Computed values

compound, space group, method, remark, result
Hf3N2O3, #63, PET-MAD-S 1.6 (machine-learned potential), -, conventional cell volume 447.1 Å³; number of atoms in the cell 32
Ho2Mn15Ir2, #166, PBE, -, "conventional cell volume (hexagonal axes, 57 atoms) 775.8 Å³"
ZrNiSi2, #123, LAK, -, conventional cell volume 58.90 Å³; number of formula units Z 1
PN, #12, PET-OMat-S+D3(BJ) (machine-learned potential), -, conventional cell volume (Z = 4) 158.5 Å³
orthorhombic perovskite LaMnO3, -, PBE+U, -, conventional cell volume (20 atoms) 255.0 Å³
cubic BaZrO3, #221, rigid-ion Morse (force field), -, conventional cell volume (5 atoms) 73.89 Å³
La2GaP, #63, r2SCAN, -, conventional cell volume 458.4 Å³; number of atoms in the cell 16
CoAl3, #221, r2SCAN, -, conventional cell volume 53.04 Å³; number of formula units Z 1
pyrite-type OsS2, Pa-3, HSEsol, -, conventional cell volume 172.8 Å³; number of atoms in the cell 12
ordered Mg2Si0.5Ge0.5O4, #156, PBEsol, -, conventional cell volume (14 atoms) 150.7 Å³
Hf2VTiN4, #25, PBEsol, -, conventional cell volume (8 atoms) 82.10 Å³
AuZnAs, F-43m, MACE-MPA-0 (machine-learned potential), -, conventional cell volume 238.9 Å³; number of atoms in the cell 12; volume per atom 19.91 Å³
SrHfAu2, #123, optB86b-vdW, -, conventional cell volume 91.08 Å³; number of formula units Z 1
Ag7Cd, #225, r2SCAN, -, conventional cell volume (Z = 4) 563.0 Å³
MnHgTe2, R3m, LDA, not the ground state, "conventional cell volume (hexagonal axes, 12 atoms) 378.5 Å³"
NbWMn4GaGe, #160, r2SCAN+rVV10, -, conventional cell volume (hexagonal axes) 343.4 Å³; number of atoms in the cell 24
Ir2NiPt2, #166, PET-OMat-S (machine-learned potential), -, conventional cell volume (hexagonal axes) 214.9 Å³; number of formula units Z 3; volume per atom 14.33 Å³
FePaMoO6, #163, r2SCAN+U, -, conventional cell volume 219.6 Å³; number of atoms in the cell 18
NbPd2, #139, PET-OMat-S (machine-learned potential), -, conventional cell volume (6 atoms) 97.47 Å³
Sr4Al3GaSi4H4, #156, r2SCAN, -, conventional cell volume 304.6 Å³; number of formula units Z 1
As2Se3, #166, rev-vdW-DF2, -, "conventional cell volume (hexagonal axes, 15 atoms) 348.4 Å³"
Nb12Ta3Mo, #38, SG4, -, conventional cell volume (32 atoms) 556.4 Å³
Hg3Cd8ZrSe12, #1, r2SCAN+rVV10, -, conventional cell volume 695.3 Å³; number of formula units Z 1
Y3Zn, Pnma, r2SCAN, -, conventional cell volume (16 atoms) 459.5 Å³